Within DFT (PBEsol), YAuF6 (R-3, no. 148) (remark: doubtful) is found to have a unit-cell volume (hexagonal axes, 24 atoms) of 440.4 Å³.
Ca2ReN3 (C2/c, no. 15) was studied in DFT (r2SCAN), where its unit cell volume equals 673.9 Å³, its number of atoms in the cell equals 48 and its volume per atom equals 14.04 Å³.
Within DFT (r2SCAN), CrSb2 (Pnnm) is found to have a conventional cell volume of 140.6 Å³ and a number of formula units Z of 2.
Within DFT (PBEsol), Ti5Sb (Cmmm) is found to have a volume of the conventional unit cell (Z = 2) of 205.6 Å³.
Within PET-MAD-S 1.6 (machine-learned potential), Ti4NbN5 (R-3m, no. 166) is found to have a unit cell volume (hexagonal axes) of 293.2 Å³ and a number of formula units Z of 3.
Rb3K2LiSb2 (R-3m, no. 166) was studied in PET-OMAD-S (machine-learned potential), where its unit cell volume (hexagonal axes) equals 923.9 Å³, its number of formula units Z equals 3 and its volume per atom equals 38.49 Å³.
Within hybrid DFT (HSE06), InGa2BAs2P2 (Cm, no. 8) is found to have a volume of the conventional unit cell (Z = 2) of 326.3 Å³ and a volume per atom of 20.39 Å³.
Within DFT (LDA), LaCd2 (P6/mmm, no. 191) is found to have a volume of the unit cell of 73.22 Å³ and a number of formula units Z of 1.
Within PET-OMat-S (machine-learned potential), cristobalite-type BPO4 (I-4) is found to have a unit-cell volume (Z = 2) of 132.0 Å³.
Within DFT (r2SCAN), V7Fe6 (R-3m, no. 166) is found to have a unit-cell volume (hexagonal axes) of 480.5 Å³ and a number of atoms in the cell of 39.
Within DFT (PBEsol), fcc calcium is found to have a unit cell volume of 162.4 Å³ and a number of atoms in the cell of 4.
Within PET-OMAD-S (machine-learned potential), In6P2AsSb3 (Pmm2, no. 25) is found to have a cell volume V of 362.8 Å³ and a number of formula units Z of 1.
Within DFT (r2SCAN), MgNi4P2 (R-3m, no. 166) is found to have a volume of the conventional unit cell (hexagonal axes) of 262.9 Å³, a number of formula units Z of 3 and a volume per atom of 12.52 Å³.
Within DFT (r2SCAN), Mn3ThN4 (I-42m, no. 121) is found to have a conventional cell volume of 190.4 Å³ and a number of formula units Z of 2.
Within DFT (PBE), ordered PtSi0.25Ge0.75 (Pm, no. 6) is found to have a unit cell volume of 132.0 Å³ and a number of atoms in the cell of 8.
MoGaGe2 (I4/mmm, no. 139) was studied in r²SCAN+rVV10, where its conventional cell volume equals 262.4 Å³, its number of atoms in the cell equals 16 and its volume per atom equals 16.40 Å³.